r2SCAN meta-GGA predicts that K2Ca3Si3O10 (space group C2/c, no. 15) (at 300 kelvin) has a frequency below which heat is carried in 100 nm grains (50%) of 84 cm-1 and a frequency below which heat is carried in 100 nm grains (90%) of 451 cm-1.
r²SCAN + SOC predicts that holes in orthorhombic-I ZrO2 (space group Pbca) has a Seebeck coefficient at 900 K (doping 1e+18 per cm³) of 778 μV/K, a Seebeck coefficient at 900 K (doping 1e+19 per cm³) of 579 μV/K, a Seebeck coefficient at 900 K (doping 1e+20 per cm³) of 381 μV/K and a Seebeck coefficient at 900 K (doping 1e+21 per cm³) of 182 μV/K.
r2SCAN meta-GGA predicts that Zr2WPt intermetallic (space group P4/mmm, no. 123) has a states at the Fermi level per eV per atom of its element (Zr 4d) of 0.46, a states at the Fermi level per eV per atom of its element (W 5d) of 0.96 and a states at the Fermi level per eV per atom of its element (Pt 5d) of 0.18.
DFT (PBEsol) predicts that NbCrTe5 (niobium chromium telluride) (space group P2_1/m, no. 11) has a formation energy of -0.28 eV/atom.
r²SCAN+rVV10 shifted to the HSE06 gap predicts that C16H26Co2O4P2 (space group P-1, no. 2) has an onset of direct absorption at 1 per μm of 4.24 eV, a computed onset above band gap of 0.05 eV, an onset of direct absorption at 10 per μm of 4.58 eV, a direct absorption at 589 nm of 0.00 per μm and an efficiency of an ideal solar cell 0.5 μm thick by direct absorption of 0.0 %.
r²SCAN shifted to the HSE06 gap gives Bi3InO6 (bismuth indium oxide) (space group R-3, no. 148) a refractive index at long wavelengths of 2.28, an electronic permittivity of 5.19, a refractive index at 589 nm of 2.38, a birefringence at long wavelengths of 0.072, a birefringence at 589 nm of 0.105 and a Abbe number of 15.
EAM (force field) predicts that L1₂-ordered Pt3Ag (uniaxial strain ε = -1% along [110]) has an energy relative to the unstrained cell of 0.953 meV/atom and a uniaxial stress, positive in tension of -2.064 GPa.
PBEsol+DMFT gives Mo (space group Im-3m) (-1.5% biaxial strain in the (111) plane) a largest lasting moment of a d shell in the paramagnet of 0.029 μB, a largest instantaneous moment of a d shell of 1.746 μB and a mass enhancement of the quasiparticles of 1.099.
Eliashberg theory (on r²SCAN's linear response, with PBEsol's spin-orbit correction) gives NbTe3 (niobium telluride) (space group Cmcm, no. 63) (spin-orbit: if heavy) a superconducting temperature by isotropic Eliashberg theory of 0.6 K, a superconducting temperature by anisotropic Eliashberg theory in r2SCAN, with any correction for spin-orbit coupling of 0.7 K, an electron-phonon coupling λ of 0.48, a logarithmic mean energy of the phonons that couple in r2SCAN, with any correction for spin-orbit coupling of 11.3 meV, a Sommerfeld coefficient γ in r2SCAN, with any correction for spin-orbit coupling of 5.96 mJ/(mol K²) and a London penetration depth without defects in r2SCAN, with any correction for spin-orbit coupling of 85 nm.
r2SCAN meta-GGA gives the (110) surface of Sr2Fe3O3Se2 (space group Pbam) (ending in half a plane of Fe over Se, from the bulk band edges) a surface electron affinity of 3.32 eV.
r2SCAN meta-GGA gives SrC6 (strontium carbide) (space group P6_3/mmc, no. 194) a permittivity at 633 nm (ε1) of -7.8 and a permittivity at 633 nm (ε2) of 1.4.
r²SCAN+U predicts that MnZrO4 (manganese zirconium oxide) (space group P2/c, no. 13) has a mean electron effective mass of 2.00 m_e.